Calculations on Mg8In2Ga [Immm, orthorhombic] with r2SCAN yield a quadrupole coupling size (Ga) of 17.8 MHz and a highest NQR line (Ga) of 10.1 MHz.
Calculations on Ni2Sb3 [R-3c, rhombohedral] with r2SCAN yield a quadrupole coupling size (Sb) of 223 MHz and a highest NQR line (Sb) of 65.0 MHz.
With r2SCAN, we obtain for Hf3NiAl2N [Fd-3m] a quadrupole coupling size (Ni) of 10.3 MHz, a highest NQR line (Ni) of 5.14 MHz, a field gradient Vzz (Al) of -0.22 ×10²¹ V/m², a field gradient's asymmetry (Al) of 0.00, a quadrupole coupling size (Al) of 0.783 MHz and a highest NQR line (Al) of 0.235 MHz.
Calculations on Sc5Ga2Al [I4/mcm] with r2SCAN yield a quadrupole coupling size (Al) of 1.80 MHz and a highest NQR line (Al) of 0.539 MHz.
With r2SCAN, we obtain for RaSbO2Br [Cmcm] a quadrupole coupling size (Br) of 18.3 MHz and a highest NQR line (Br) of 10.1 MHz.
Calculations on PdInBi [Cmcm, orthorhombic] with r2SCAN+rVV10 yield a quadrupole coupling size (In) of 110 MHz, a highest NQR line (In) of 17.1 MHz, a field gradient Vzz (Bi) of -22.1 ×10²¹ V/m², a field gradient's asymmetry (Bi) of 0.58, a quadrupole coupling size (Bi) of 225 MHz and a highest NQR line (Bi) of 36.5 MHz.
Calculations on C26H18Cl6N2O2 [P-1, triclinic] with r2SCAN+rVV10 yield a quadrupole coupling size (N) of 3.85 MHz and a highest NQR line (N) of 2.92 MHz.
With r2SCAN+rVV10, we obtain for Ba4AlSb4 [P4_2/nmc, tetragonal] a quadrupole coupling size (Al) of 1.03 MHz, a highest NQR line (Al) of 0.308 MHz, a field gradient Vzz (Sb) of 14.7 ×10²¹ V/m², a field gradient's asymmetry (Sb) of 0.41, a quadrupole coupling size (Sb) of 193 MHz and a highest NQR line (Sb) of 56.2 MHz.
With r2SCAN, we obtain for Zr10GeSb6 [P-31m] a quadrupole coupling size (Sb) of 110 MHz and a highest NQR line (Sb) of 30.0 MHz.
With r2SCAN, we obtain for Cu6Zn2Ge [P-1, triclinic] a quadrupole coupling size (Ge) of 12.7 MHz and a highest NQR line (Ge) of 2.11 MHz.
With r2SCAN, we obtain for TiS [Pnma, orthorhombic] a quadrupole coupling size (S) of 2.54 MHz and a highest NQR line (S) of 1.27 MHz.
Calculations on ZnH2Se2O8 [P2_1/c, monoclinic] with r2SCAN yield a quadrupole coupling size (H) of 0.194 MHz, a highest NQR line (H) of 0.155 MHz, a field gradient Vzz (Se) of 7.29 ×10²¹ V/m² and a field gradient's asymmetry (Se) of 0.33.
Calculations on Li2ZnW2O8 [P-1] with r2SCAN yield a quadrupole coupling size (Zn) of 10.3 MHz, a highest NQR line (Zn) of 2.88 MHz, a field gradient Vzz (W) of 25.3 ×10²¹ V/m² and a field gradient's asymmetry (W) of 0.49.
Calculations on RbOsHBr6 [P1, triclinic] with r2SCAN+rVV10 yield a quadrupole coupling size (H) of 0.036 MHz and a highest NQR line (H) of 0.029 MHz.
Calculations on RaSiAs2 [I-42d] with r2SCAN+rVV10 yield a quadrupole coupling size (As) of 116 MHz and a highest NQR line (As) of 63.4 MHz.
Calculations on KMgZnBr5 [C2/c, monoclinic] with r2SCAN+rVV10 yield a quadrupole coupling size (Mg) of 6.29 MHz, a highest NQR line (Mg) of 1.81 MHz, a field gradient Vzz (Zn) of -1.14 ×10²¹ V/m², a field gradient's asymmetry (Zn) of 0.48, a quadrupole coupling size (Zn) of 3.35 MHz and a highest NQR line (Zn) of 0.965 MHz.
Calculations on Ti2MoPt [P4/mmm, tetragonal] with r2SCAN yield a quadrupole coupling size (Mo) of 3.80 MHz and a highest NQR line (Mo) of 1.14 MHz.
Calculations on ZnInPS [R3m, rhombohedral] with r2SCAN yield a quadrupole coupling size (In) of 217 MHz, a highest NQR line (In) of 36.2 MHz, a field gradient Vzz (P) of -0.80 ×10²¹ V/m², a field gradient's asymmetry (P) of 0.00, a field gradient Vzz (S) of 0.65 ×10²¹ V/m² and a field gradient's asymmetry (S) of 0.00.
Calculations on NbV2Pd6 [C2/m, monoclinic] with r2SCAN yield a quadrupole coupling size (V) of 4.12 MHz and a highest NQR line (V) of 0.860 MHz.
Calculations on Na2Ni2PtO6 [C2/m] with r2SCAN+U yield a quadrupole coupling size (Ni) of 20.3 MHz and a highest NQR line (Ni) of 10.3 MHz.
With r2SCAN+rVV10, we obtain for CsK2RhCl6 [Pmmn, orthorhombic] a quadrupole coupling size (K) of 1.83 MHz, a highest NQR line (K) of 0.994 MHz, a field gradient Vzz (Rh) of 0.49 ×10²¹ V/m² and a field gradient's asymmetry (Rh) of 0.92.
Calculations on InGa2Sn [Cmcm] with r2SCAN yield a quadrupole coupling size (Ga) of 9.79 MHz, a highest NQR line (Ga) of 4.99 MHz, a field gradient Vzz (Sn) of -2.55 ×10²¹ V/m² and a field gradient's asymmetry (Sn) of 0.64.
Calculations on Ba2Au3GaGe4 [P-4m2] with r2SCAN yield a quadrupole coupling size (Ga) of 21.5 MHz and a highest NQR line (Ga) of 10.8 MHz.
With r2SCAN+rVV10, we obtain for Ba2IClF2 [P4mm, tetragonal] a quadrupole coupling size (Cl) of 5.26 MHz, a highest NQR line (Cl) of 2.63 MHz, a field gradient Vzz (F) of 0.65 ×10²¹ V/m² and a field gradient's asymmetry (F) of 0.36.
With r2SCAN, we obtain for LaPt2In3 [P6/mmm, hexagonal] a quadrupole coupling size (In) of 210 MHz and a highest NQR line (In) of 34.9 MHz.
With r2SCAN, we obtain for KLiTiS3 [C2/c, monoclinic] a quadrupole coupling size (Li) of 0.036 MHz, a highest NQR line (Li) of 0.020 MHz, a field gradient Vzz (Ti) of -1.32 ×10²¹ V/m², a field gradient's asymmetry (Ti) of 0.80, a quadrupole coupling size (Ti) of 7.86 MHz and a highest NQR line (Ti) of 1.57 MHz.
Calculations on Cs2HfSeS2 [Cmcm, orthorhombic] with r2SCAN+rVV10 yield a quadrupole coupling size (S) of 0.468 MHz and a highest NQR line (S) of 0.234 MHz.
With r2SCAN+U, we obtain for Cs2CoU3O12 [R-3m, rhombohedral] a quadrupole coupling size (Co) of 140 MHz and a highest NQR line (Co) of 30.0 MHz.
With r2SCAN, we obtain for LiCuPuSe3 [Cmcm] a quadrupole coupling size (Cu) of 1.14 MHz and a highest NQR line (Cu) of 0.577 MHz.
With r2SCAN, we obtain for Ni3Cu2Al [P-3m1] a quadrupole coupling size (Al) of 1.61 MHz and a highest NQR line (Al) of 0.482 MHz.
Calculations on ScFe3Ge2 [P63/mmc] with r2SCAN yield a quadrupole coupling size (Ge) of 18.5 MHz and a highest NQR line (Ge) of 3.08 MHz.
With r2SCAN, we obtain for Hf4AlGeC2 [P-6m2, hexagonal] a quadrupole coupling size (Ge) of 98.9 MHz, a highest NQR line (Ge) of 16.5 MHz, a field gradient Vzz (C) of 0.23 ×10²¹ V/m² and a field gradient's asymmetry (C) of 0.00.